K4MgZnO4 [Pban] by G0W0 from r2SCAN => minimum direct band gap E_g (G0W0 on r2SCAN) 5.10 eV, ΔE_g (direct minus fundamental, G0W0 from r²SCAN) 0.11 eV